PBE0 predicts that SmBiW2O9 in Pnma has a cell volume V of 737.9 Å³, a number of formula units Z of 4 and a volume per atom of 14.19 Å³.
PBEsol gives Ga4Al3N3As4 in Imm2 a cell volume V of 474.0 Å³, a number of formula units Z of 2 and a volume per atom of 16.93 Å³.
r²SCAN predicts that RbLiBeF4 in P6_3 has a cell volume V (Z = 2) of 200.8 Å³ and a volume per atom of 14.34 Å³.
r²SCAN gives Sr2PdZn3Ga4 in P-4m2 a cell volume V of 201.7 Å³ and a number of atoms in the cell of 10.
r2SCAN+D3(BJ) gives V2CrS6 in C2/m a cell volume V (18 atoms) of 324.4 Å³.
r2SCAN+D3(BJ) gives Ta2WMoSe8 in P-6m2 a cell volume V of 256.0 Å³, a number of formula units Z of 1 and a volume per atom of 21.33 Å³.
PBE+rVV10L gives anti-NiAs-type NbN a cell volume V of 42.56 Å³ and a number of formula units Z of 2.
r²SCAN predicts that Ni2VReO6 in R3 has a cell volume V (hexagonal axes) of 302.1 Å³, a number of formula units Z of 3 and a volume per atom of 10.07 Å³.
PBE+D3(BJ) gives WMo3Se8 in Pmm2 a cell volume V of 236.6 Å³ and a number of formula units Z of 1.
EAM (force field) predicts that Pd5Ni in P4/mmm has a cell volume V of 85.32 Å³, a number of formula units Z of 1 and a volume per atom of 14.22 Å³.
SevenNet-l3i5 (machine-learned potential) predicts that Pb2ZrHfO6 in Cm has a cell volume V of 299.3 Å³ and a number of atoms in the cell of 20.
PBEsol gives Sn3GeTe3Se in R3m a cell volume V (hexagonal axes) of 694.9 Å³, a number of formula units Z of 3 and a volume per atom of 28.95 Å³.
MACE-MPA-0 (machine-learned potential) predicts that Si5GeSn4 in R3m has a cell volume V (hexagonal axes) of 790.0 Å³, a number of formula units Z of 3 and a volume per atom of 26.33 Å³.
PET-OMat-S (machine-learned potential) gives TaW5 in C2/m a cell volume V (Z = 2) of 197.5 Å³.
PBEsol gives Sr2CaSnO in P4/mmm a cell volume V (5 atoms) of 125.1 Å³ and a volume per atom of 25.01 Å³.
r²SCAN gives CaYRh4Sn2 in P4/mmm a cell volume V (8 atoms) of 142.2 Å³.